Within PBE, MgCu4Sn in F-43m is found to have a unit cell volume of 357.2 Å³ and a number of atoms in the cell of 24.

MoPt2 in Immm, #71 was studied in r²SCAN, where its unit cell volume equals 90.89 Å³ and its number of atoms in the cell equals 6.

Ni2PdPt2Ru in I-4m2, #119 was studied in N12 (remark: doubtful), where its unit cell volume equals 318.7 Å³ and its number of atoms in the cell equals 24.

(Cl2)2·H2O in Fdd2, #43 was studied in r2SCAN+D4, where its unit cell volume equals 1101 Å³ and its number of formula units Z equals 8.

Co3PdPt2 in Amm2, #38 was studied in EAM (force field), where its unit cell volume equals 153.2 Å³ and its number of atoms in the cell equals 12.

Co3Ge2Sb in P6/mmm, #191 was studied in r²SCAN, where its unit cell volume equals 85.68 Å³, its number of atoms in the cell equals 6 and its volume per atom equals 14.28 Å³.

Within PET-OMat-S (machine-learned potential), CoLiSnTi in F-43m, #216 is found to have a unit cell volume of 229.1 Å³ and a number of formula units Z of 4.

MoO6Pr2Sc in P2_1/c, #14 was studied in r²SCAN, where its unit cell volume equals 263.2 Å³, its number of formula units Z equals 2 and its volume per atom equals 13.16 Å³.

trigonal Se was studied in r2SCAN+D3(BJ) (remark: doubtful: it relaxed to a cell whose proportions differ from the given one's by over 8%), where its unit cell volume (3 atoms) equals 81.04 Å³ and its volume per atom equals 27.01 Å³.

stannite Cu2ZnGeS4 in I-42m was studied in PET-OMAD-S (machine-learned potential), where its unit cell volume (16 atoms) equals 290.7 Å³ and its volume per atom equals 18.17 Å³.

InMg8Pd2Pt4Zn in P2/m, #10 was studied in HSE06, where its unit cell volume equals 263.6 Å³ and its number of atoms in the cell equals 16.

AlBiS2 in P2/c, #13 was studied in r²SCAN, where its unit cell volume (Z = 2) equals 176.1 Å³.

Within r²SCAN, CaVO3F in P21/m is found to have a unit cell volume of 169.4 Å³, a number of formula units Z of 2 and a volume per atom of 14.12 Å³.

Within PET-OMat-S (machine-learned potential), As2FeNaO6 in R3, #146 (remark: not the ground state) is found to have a unit cell volume (hexagonal axes) of 386.3 Å³ and a number of formula units Z of 3.

AsIn2N in P-4m2, #115 was studied in PBEsol, where its unit cell volume equals 84.59 Å³ and its number of atoms in the cell equals 4.

B82-AlZr2 was studied in r²SCAN, where its unit cell volume equals 123.4 Å³ and its number of atoms in the cell equals 6.

CdPb6Se8Zn in P2/m, #10 was studied in MACE-MPA-0 (machine-learned potential), where its unit cell volume (16 atoms) equals 454.4 Å³.

B2CK in I4/mmm, #139 was studied in r²SCAN, where its unit cell volume equals 222.2 Å³ and its number of formula units Z equals 4.

CuRbTe3Th in Cmcm, #63 was studied in r2SCAN+rVV10, where its unit cell volume equals 822.5 Å³ and its number of formula units Z equals 4.

Sb5Se8 in F-43m, #216 was studied in r²SCAN, where its unit cell volume (Z = 4) equals 1656 Å³.

CuInSe2 in P3m1 was studied in PBEsol, where its unit cell volume (4 atoms) equals 96.37 Å³.

In2LiMg in F-43m, #216 was studied in revPBE, where its unit cell volume (Z = 4) equals 386.6 Å³.

In3PSeTe2 in Pmn2_1, #31 was studied in r2SCAN+rVV10, where its unit cell volume (Z = 2) equals 436.0 Å³.

AlCaIrNaO6 in P4/n, #85 was studied in r²SCAN, where its unit cell volume (20 atoms) equals 211.2 Å³.

Within MACE-MPA-0 (machine-learned potential), Al4Co2NiPt in P4/mmm, #123 is found to have a unit cell volume (Z = 1) of 99.43 Å³ and a volume per atom of 12.43 Å³.

PdPtSi in F-43m, #216 was studied in r²SCAN, where its unit cell volume equals 184.5 Å³ and its number of atoms in the cell equals 12.

Mg3Ni4Sr2Zn3 in P6/mmm, #191 was studied in PBEsol, where its unit cell volume equals 216.5 Å³ and its number of formula units Z equals 1.

Au3HfHgLi in Cm, #8 was studied in MACE-MPA-0 (machine-learned potential), where its unit cell volume equals 223.7 Å³ and its number of formula units Z equals 2.

RuSe2 in Pa-3 was studied in MS2, where its unit cell volume equals 210.2 Å³, its number of formula units Z equals 4 and its volume per atom equals 17.52 Å³.

Within PBE0, Mn3Sn in P6_3/mmc, #194 is found to have a unit cell volume (Z = 2) of 147.4 Å³.

Within PBE, AlFeLa2O6 in P4/mmm, #123 is found to have a unit cell volume (Z = 1) of 112.6 Å³.

Within CHGNet 0.3.0 (machine-learned potential), AlH4Tl in I4/mcm, #140 is found to have a unit cell volume of 280.8 Å³ and a number of formula units Z of 4.